First-principles data

- a-Si₂N₂O, P-on-Si substitution, mean over sites: HSE06 (remark: this method missed its lab check in oxides; a learned potential made the glass; only 1 of 6 sites gave a value) +1 → 0 charge transition level above the valence band top, atoms fixed in the relaxed structure of charge state +1 4.12 eV, E_c − E_vert(+1→0) 0.11 eV
- amorphous TiO2, interstitial N, mean over sites: HSE06 (remark: this method missed its lab check; a learned potential made the glass) +1 → 0 charge transition level above the valence band top, atoms fixed in the relaxed structure of charge state +1 3.53 eV, E_c − E_vert(+1→0) 0.70 eV, 0 → +1 charge transition level above the valence band top, atoms fixed in the relaxed structure of charge state 0 1.02 eV, E_c − E_vert(0→+1) 3.22 eV, 0 → -1 charge transition level above the valence band top, atoms fixed in the relaxed structure of charge state 0 4.11 eV, E_c − E_vert(0→-1) 0.12 eV
- a-ZrSiO₄, Fe-on-Si substitution, mean over sites: HSE06 (remark: this method missed its lab check; a learned potential made the glass) -2 → -1 charge transition level above the valence band top, atoms fixed in the relaxed structure of charge state -2 2.46 eV, E_c − E_vert(-2→-1) 3.11 eV
- a-La₂Si₂O₇, S-on-O substitution, mean over sites: HSE06 (remark: this method missed its lab check; a learned potential made the glass) +2 → +1 charge transition level above the valence band top, atoms fixed in the relaxed structure of charge state +2 5.10 eV, E_c − E_vert(+2→+1) 0.79 eV, +1 → 0 charge transition level above the valence band top, atoms fixed in the relaxed structure of charge state +1 3.23 eV, E_c − E_vert(+1→0) 2.59 eV, -1 → 0 charge transition level above the valence band top, atoms fixed in the relaxed structure of charge state -1 4.04 eV, E_c − E_vert(-1→0) 1.80 eV
- a-In₂O₃, Mo-on-In substitution, mean over sites: HSE06 (remark: this method missed its lab check; a learned potential made the glass; only 1 of 6 sites gave a value) +3 → +2 charge transition level above the valence band top, atoms fixed in the relaxed structure of charge state +3 2.36 eV, E_c − E_vert(+3→+2) -0.27 eV
- a-SiO₂, C-on-Si substitution, mean over sites: HSE06 (remark: this method missed its lab check; a learned potential made the glass; HSE06 spreads holes too much in silica) +1 → 0 charge transition level above the valence band top, atoms fixed in the relaxed structure of charge state +1 3.82 eV, E_c − E_vert(+1→0) 3.67 eV, -1 → 0 charge transition level above the valence band top, atoms fixed in the relaxed structure of charge state -1 3.35 eV, E_c − E_vert(-1→0) 4.14 eV, -2 → -1 charge transition level above the valence band top, atoms fixed in the relaxed structure of charge state -2 3.68 eV, E_c − E_vert(-2→-1) 3.82 eV
- a-ZrO₂, Ca in an interstitial position, mean over sites: HSE06 (remark: this method missed its lab check; a learned potential made the glass; only 1 of 6 sites gave a value) +1 → +2 charge transition level above the valence band top, atoms fixed in the relaxed structure of charge state +1 3.41 eV, E_c − E_vert(+1→+2) 1.74 eV
- a-Hf₂Si₂N₂O₅, electrons trapped by the film itself, mean over sites: HSE06 (remark: this method missed its lab check in oxides; a learned potential made the glass) -1 → 0 charge transition level above the valence band top, atoms fixed in the relaxed structure of charge state -1 2.70 eV, E_c − E_vert(-1→0) 1.68 eV, -2 → -1 charge transition level above the valence band top, atoms fixed in the relaxed structure of charge state -2 2.88 eV, E_c − E_vert(-2→-1) 1.51 eV
- a-Y₂O₃, Ta-on-Y substitution, mean over sites: HSE06 (remark: this method missed its lab check; a learned potential made the glass; only 2 of 5 sites gave a value) +2 → +1 charge transition level above the valence band top, atoms fixed in the relaxed structure of charge state +2 5.34 eV, E_c − E_vert(+2→+1) -0.06 eV, 0 → -1 charge transition level above the valence band top, atoms fixed in the relaxed structure of charge state 0 5.48 eV, E_c − E_vert(0→-1) -0.17 eV
- a-Si₃N₄, Br-on-N substitution, mean over sites: HSE06 (remark: this method missed its lab check in oxides; a learned potential made the glass; only 1 of 6 sites gave a value) +1 → +2 charge transition level above the valence band top, atoms fixed in the relaxed structure of charge state +1 0.45 eV, E_c − E_vert(+1→+2) 3.47 eV, +1 → 0 charge transition level above the valence band top, atoms fixed in the relaxed structure of charge state +1 3.00 eV, E_c − E_vert(+1→0) 0.92 eV, 0 → +1 charge transition level above the valence band top, atoms fixed in the relaxed structure of charge state 0 1.08 eV, E_c − E_vert(0→+1) 3.40 eV
- a-Si₄N₂O₅, H-on-N substitution, mean over sites: HSE06 (remark: this method missed its lab check in oxides; a learned potential made the glass; HSE06 spreads holes too much in silica; often inside a band) +1 → +2 charge transition level above the valence band top, atoms fixed in the relaxed structure of charge state +1 -0.45 eV, E_c − E_vert(+1→+2) 5.81 eV
- amorphous Sc2O3, Zr on Sc's site, mean over sites: HSE06 (remark: this method missed its lab check; a learned potential made the glass; only 2 of 6 sites gave a value) +1 → 0 charge transition level above the valence band top, atoms fixed in the relaxed structure of charge state +1 5.54 eV, E_c − E_vert(+1→0) 0.01 eV